{"compound": "Li₆NBr₃", "space_group": "Ibca", "system": "S atom occupying a N lattice site (SN), at (0, 0, 0), Wyckoff 8a", "method": "HSE06", "charge-state transition level (0/+1) referenced to the VBM [eV]": 3.40, "donor ionization energy (0/+1) [eV]": 0.08}
{"compound": "La₃MgAlS₇", "space_group": "P6₃", "system": "Be atom occupying an Al lattice site (BeAl)", "method": "HSE06", "charge-state transition level (-1/+1) referenced to the VBM [eV]": 0.73, "charge-state transition level (-1/+1) under the CBM [eV]": 2.64}
{"compound": "Al₂Se₃", "space_group": "Cc", "system": "Ti atom occupying an Al lattice site (TiAl), at (0, 0.07, 0), Wyckoff 4a", "method": "r2SCAN with HSE06 band edges", "charge-state transition level (0/+1) referenced to the VBM [eV]": 0.78, "donor ionization energy (0/+1) [eV]": 2.11, "acceptor ionization energy (-1/0) [eV]": 2.17, "charge-state transition level (-1/0) under the CBM [eV]": 0.72}
{"compound": "MgMoN2", "space_group": "P63/mmc", "system": "C on N's site", "method": "HSE06", "acceptor ionization energy (-1/0) [eV]": 0.03, "charge-state transition level (-1/0) under the CBM [eV]": 1.22}
{"compound": "ZrO₂", "space_group": "P4₂/nmc", "system": "As atom occupying an O lattice site (AsO)", "method": "r2SCAN with HSE06 band edges", "remark": "further charges may be stable", "charge-state transition level (-1/+1) referenced to the VBM [eV]": 3.62, "charge-state transition level (-1/+1) under the CBM [eV]": 2.08}
{"compound": "Si2N2O", "space_group": "Cmc21", "system": "C on N's site next to N on O's site", "method": "HSE06", "charge-state transition level (-2/-1) referenced to the VBM [eV]": 3.44, "charge-state transition level (-2/-1) under the CBM [eV]": 3.16}
{"compound": "wurtzite GaN", "space_group": "P63mc", "system": "Ga on N's site", "method": "HSE06", "remark": "further charges may be stable", "charge-state transition level (+3/+4) referenced to the VBM [eV]": 1.16, "charge-state transition level (+3/+4) under the CBM [eV]": 2.03, "charge-state transition level (+2/+3) referenced to the VBM [eV]": 1.26, "charge-state transition level (+2/+3) under the CBM [eV]": 1.93, "charge-state transition level (+1/+2) referenced to the VBM [eV]": 1.33, "charge-state transition level (+1/+2) under the CBM [eV]": 1.87}
{"compound": "Ga₅P₃Se₃", "space_group": "Pmm2", "system": "vacant P site (VP), Wyckoff 1c, x = 0.5, y = 0, z = 0.75", "method": "HSE06", "remark": "further charges may be stable", "charge-state transition level (-2/-1) referenced to the VBM [eV]": 1.58, "charge-state transition level (-2/-1) under the CBM [eV]": 0.01}
{"compound": "Ga₂Al₂As₂O₉", "space_group": "Pbam", "system": "As on the Ga site (AsGa)", "method": "r2SCAN with HSE06 band edges", "remark": "further charges may be stable", "charge-state transition level (0/+2) referenced to the VBM [eV]": 1.95, "charge-state transition level (0/+2) under the CBM [eV]": 3.05, "acceptor ionization energy (-1/0) [eV]": 4.09, "charge-state transition level (-1/0) under the CBM [eV]": 0.91, "charge-state transition level (-4/-1) referenced to the VBM [eV]": 4.33, "charge-state transition level (-4/-1) under the CBM [eV]": 0.67}
{"compound": "Li₃SbO₄", "space_group": "P2/c", "system": "vacant Li site (VLi), crystallographic site 2f, (x, y, z) = (0.5, 0.89, 0.25)", "method": "HSE06", "remark": "further charges may be stable", "acceptor ionization energy (-1/0) [eV]": 1.00, "charge-state transition level (-1/0) under the CBM [eV]": 4.15}
{"compound": "Ca₃Ge₄", "space_group": "P6₃/m", "system": "As atom occupying a Ge lattice site (AsGe), crystallographic site 12i, (x, y, z) = (0.09, 0.35, 0.1)", "method": "HSE06", "charge-state transition level (0/+1) referenced to the VBM [eV]": 0.68, "donor ionization energy (0/+1) [eV]": 0.01}
{"compound": "InGa7O12", "space_group": "P-1", "system": "interstitial Ga", "method": "HSE06", "charge-state transition level (+1/+3) referenced to the VBM [eV]": 3.69, "charge-state transition level (+1/+3) under the CBM [eV]": 0.24}